Simulation summary

Compound  Symmetry  System  Functional  Remark  Result
hexagonal YCo3ZnB  P6/mmm, hexagonal  -  r2SCAN meta-GGA  -  Curie point Tc 271 K; mean-field transition temperature TMF 399 K; Curie–Weiss temperature 399 K; magnon band width 562 meV
Mo in place of Co at the interface of CoSi2(001) on Si(001), sevenfold  -  1.69×10¹⁴ per cm²  HSE06 hybrid DFT  another sort of site lies lower; a lone dopant may differ; an idealized interface; the same calculation in r2SCAN failed its lab check  n-type Schottky barrier height 0.57 eV; p-type Schottky barrier height 0.58 eV
monoclinic Cd3Zn4Te7  Cm, monoclinic  -  DFT (PBEsol)  -  E_form -0.39 eV per atom
tetragonal Sc2Zr2Zn  I4/mmm, tetragonal  -  r2SCAN meta-GGA  -  L* 76; a* 8; CIE b* 1; CIELAB chroma C* 8
hexagonal ZrCoAl  P-62m, hexagonal  -  r2SCAN meta-GGA  -  reflectance at 450 nm 54 %; reflectance at 550 nm 59 %; reflectance at 633 nm 59 %; reflectance at 650 nm 59 %
NbSi2/GaSb(001) Schottky junction  -  -  r2SCAN meta-GGA  -  specific interface energy γi 1.39 J m-2
tetragonal AgCuAl3  I4mm, tetragonal  -  MACE-MPA-0 (machine-learned potential)  -  lowest zone-center optical phonon frequency (negative if imaginary) 39.14 1/cm
Rb3NaBe2H8  P-3m1  -  r2SCAN meta-GGA  -  calculated min. direct gap 5.21 eV
monoclinic NaGeTaO5  C2/c, monoclinic  temperature: 300 K  r2SCAN meta-GGA  -  cubic-to-harmonic force ratio in percent at classical thermal displacements 16; four-phonon percentage of the total scattering rate of heat-carrying phonons 21; coherence contribution to lattice thermal conductivity in percent 19
Im-3m Cs(110)/P6_3/mmc MnTe(10-10)  -  -  r²SCAN+rVV10 with HSE06 band edges  this method failed a lab check: a barrier's change between two metals on one substrate  φBn 0.26 eV; φBp 0.80 eV
monoclinic Ti3NbGa  P2_1/m, monoclinic  -  r2SCAN meta-GGA  -  Nb magnetic moment -0.41 μ_B
monoclinic Cu2SnSeS2  Cc, monoclinic  -  HSE06 hybrid DFT  -  calculated band gap 0.57 eV
monoclinic Sc4ZrO  C2/c, monoclinic  +3% strain applied along the [100] axis  r2SCAN meta-GGA  -  DOS near EF (about ±0.4 eV) 1.083 states/eV per atom; strain energy per atom 6.634 meV per atom; uniaxial stress σ (positive in tension) 3.531 GPa
CrNi12Sb3  P4/mmm  -  r2SCAN meta-GGA  -  Fermi-level density of states g(EF) in the presence of SOC 0.71 per eV per atom
monoclinic magnesium metavanadate  C2/m, monoclinic  -  r2SCAN meta-GGA  -  K0 40 GPa
monoclinic Ta2NbZn  P2_1/m, monoclinic  -  r2SCAN meta-GGA  -  elastic stiffness constant C46 -5.2 GPa
Rh2PtCu  I-4m2  -  r2SCAN meta-GGA  -  average QTAIM charge of Rh 0.04 e; average QTAIM charge of Pt -0.41 e; average QTAIM charge of Cu 0.32 e
monoclinic LaPuNIBr2  C2/m, monoclinic  -  r²SCAN+rVV10  -  calculated band gap 0.81 eV
Ni2MnCu  C2/c  -  HSE06 hybrid DFT  not the ground state  mean atomic volume 12.5 A^3/atom
tetragonal RbKAu4P2  I-4m2, tetragonal  -  r²SCAN+rVV10 shifted to the HSE06 gap  -  RI at 589 nm (polarization ⊥ c) 3.17; refractive index along the c axis at 589 nm 5.09
R-3m KTbS2(10-14)/P4mm BaTiO3(210) heterointerface  -  -  r²SCAN+rVV10 with HSE06 band edges  4f levels left out  valence band offset of KTbS2 with respect to BaTiO3 0.922 eV; conduction band offset of KTbS2 with respect to BaTiO3 0.778 eV
CaCu5-type YFe5  P6/mmm  (10-11) surface, ending in YFe2 over Fe  r2SCAN meta-GGA  -  workfunction 3.41 eV
orthorhombic Au2In  Cmcm, orthorhombic  keeping the Li2In lattice  r2SCAN meta-GGA  -  DOS near EF (about ±0.2 eV) 0.252 states/eV per atom; ħω_p (directional average) 8.013 eV; direction-averaged ρλ 10.34 10⁻¹⁶ Ω m²
cubic Mn7Co  Im-3m, cubic  -  r2SCAN meta-GGA  -  interband contribution to ε2 at 0.5 eV 43; interband contribution to ε2 at 0.75 eV 40; interband contribution to ε2 at 1 eV 16; interband contribution to ε2 at 1.25 eV 14; interband contribution to ε2 at 1.5 eV 13; interband contribution to ε2 at 2 eV 15